DFT results

Calculations on Sn3NiN in Cmcm with PBEsol+DMFT yield an electronic heat capacity coefficient γ of 4.805 mJ/(mol K²).
Calculations on WMnNi2 in I4/mmm with PBEsol+DMFT yield an electronic heat capacity coefficient γ of 30.948 mJ/(mol K²).
With PBEsol+DMFT, we obtain for WV2S4Se2 in P3m1 an electronic heat capacity coefficient γ of 26.406 mJ/(mol K²).
With PBEsol+DMFT, we obtain for Ru2PtCuAl2 in Cmmm an electronic heat capacity coefficient γ of 12.462 mJ/(mol K²).
Calculations on Ta2VSi2C5 in P3m1 with PBEsol+DMFT yield an electronic heat capacity coefficient γ of 11.48 mJ/(mol K²).
With PBEsol+DMFT, we obtain for WNiIrRh in I-4m2 an electronic heat capacity coefficient γ of 9.812 mJ/(mol K²).
Calculations on the (110) face of IrRhZnGa in F-43m (4.2 Å thin film) with PBEsol+DMFT yield an electronic heat capacity coefficient γ of 8.020 mJ/(mol K²).
With PBEsol+DMFT, we obtain for WC-type NbN (shear strain of +3% between the [0001] and [11-20] directions) an electronic heat capacity coefficient γ of 0.258 mJ/(mol K²). In the lab, unstrained NbN (phase not stated) shows a Sommerfeld coefficient of 2.6 mJ/(mol K²) (low-temperature specific heat).
Calculations on HfTi2P4 in Immm with PBEsol+DMFT yield an electronic heat capacity coefficient γ of 9.359 mJ/(mol K²).
With PBEsol+DMFT, we obtain for Hf2RhAu3 in P4mm an electronic heat capacity coefficient γ of 6.534 mJ/(mol K²).
Calculations on Y3PdAg2 in P4/mmm (external pressure of 1.5 GPa) with PBEsol+DMFT yield an electronic heat capacity coefficient γ of 11.310 mJ/(mol K²).
With PBEsol+DMFT, we obtain for InNi3Sn3 in Cm an electronic heat capacity coefficient γ of 9.037 mJ/(mol K²).
Calculations on LaTiPt2Zn in I-4m2 with PBEsol+DMFT yield an electronic heat capacity coefficient γ of 16.840 mJ/(mol K²).
Calculations on ScPdNS in P4/mmm (on the lattice of ScNiNS) with PBEsol+DMFT yield an electronic heat capacity coefficient γ of 2.432 mJ/(mol K²).
With PBEsol+DMFT, we obtain for β-MoB2 in R-3m an electronic heat capacity coefficient γ of 2.403 mJ/(mol K²). In experiments on MoB2 (phase not stated), the Sommerfeld coefficient is 3.39 mJ/(mol K²).
Calculations on TaNi in Pnma with PBEsol+DMFT yield an electronic heat capacity coefficient γ of 3.266 mJ/(mol K²).
Calculations on the (001) surface of MnP-type FeAs in Pnma (5.9 Å film) with PBEsol+DMFT (remark: not the ground state) yield an electronic heat capacity coefficient γ of 29.62 mJ/(mol K²).
With PBEsol+DMFT, we obtain for CrIr2Rh in Ama2 an electronic heat capacity coefficient γ of 13.768 mJ/(mol K²).
With PBEsol+DMFT, we obtain for A15 Nb3Ir an electronic heat capacity coefficient γ of 8.264 mJ/(mol K²).
Calculations on CrIrTe in Cmcm with PBEsol+DMFT yield an electronic heat capacity coefficient γ of 3.411 mJ/(mol K²).
Calculations on Ta2VWN4 in P3m1 with PBEsol+DMFT yield an electronic heat capacity coefficient γ of 5.264 mJ/(mol K²).
With PBEsol+DMFT, we obtain for Co2AgCu in P4mm an electronic heat capacity coefficient γ of 88.72 mJ/(mol K²).
With PBEsol+DMFT, we obtain for Zr4CrFe3 in P4/mmm an electronic heat capacity coefficient γ of 32.280 mJ/(mol K²).
With PBEsol+DMFT, we obtain for Ir2Ni3Pt9Ag2 in I4/mmm an electronic heat capacity coefficient γ of 59.54 mJ/(mol K²).